compound & symmetry & theory & result \\
\hline
AuGePSe & R3m & PET-OMat-S (machine-learned potential) & conventional cell volume (hexagonal axes) 285.2 Å³; number of formula units Z 3 \\
Cd$_2$ISb & P4/mmm & PET-MAD-S 1.6 (machine-learned potential) & conventional cell volume 116.3 Å³; number of formula units Z 1 \\
Ca$_{10}$CdO$_{12}$Zn & C2/m & r2SCAN meta-GGA & conventional cell volume 646.3 Å³; number of atoms in the cell 48; volume per atom 13.46 Å³ \\
K$_{18}$Ni$_{10}$O$_{40}$Sn$_{11}$ & P1 & r2SCAN+U & conventional cell volume 1062 Å³; number of atoms in the cell 79 \\
GeMg$_2$N$_4$Ti & Pmn2$_1$ & r2SCAN meta-GGA & conventional cell volume (Z = 2) 193.0 Å³ \\
MoV2TaC4 & R3m & r2SCAN+SOC & conventional cell volume (hexagonal axes) 236.7 Å³; number of formula units Z 3 \\
cubic lanthanum titanium trioxide & - & DFT (PBEsol) & conventional cell volume 59.64 Å³; number of atoms in the cell 5 \\
AlBiO$_3$ & Pnma & r2SCAN meta-GGA & conventional cell volume (Z = 4) 216.6 Å³; volume per atom 10.83 Å³ \\
B$_3$O$_6$Sc & R3 & r2SCAN meta-GGA & conventional cell volume (hexagonal axes, 30 atoms) 237.6 Å³; volume per atom 7.920 Å³ \\
Mg$_6$N$_2$PSb & Imm2 & r2SCAN meta-GGA & conventional cell volume (Z = 2) 308.2 Å³ \\
Fe$_2$NiPt$_3$ & P2/m & MACE-MPA-0 (machine-learned potential) & conventional cell volume (Z = 1) 83.29 Å³ \\
CaCl$_4$GeLa$_2$ & R$\bar{3}$m & r2SCAN+rVV10 & conventional cell volume (hexagonal axes) 652.8 Å³; number of formula units Z 3 \\
Au$_2$MgSe$_3$SnTe & Cm & PET-OMat-S (machine-learned potential) & conventional cell volume (Z = 2) 468.9 Å³ \\
Al$_3$Ga$_2$In$_3$N$_8$ & Pm & DFT (PBEsol) & conventional cell volume 199.0 Å³; number of atoms in the cell 16 \\
CdSe$_2$Zn & P3m1 & r2SCAN meta-GGA & conventional cell volume 205.9 Å³; number of formula units Z 2 \\
HfO$_9$SnSr$_3$Zr & Amm2 & DFT (PBEsol) & conventional cell volume 412.7 Å³; number of formula units Z 2 \\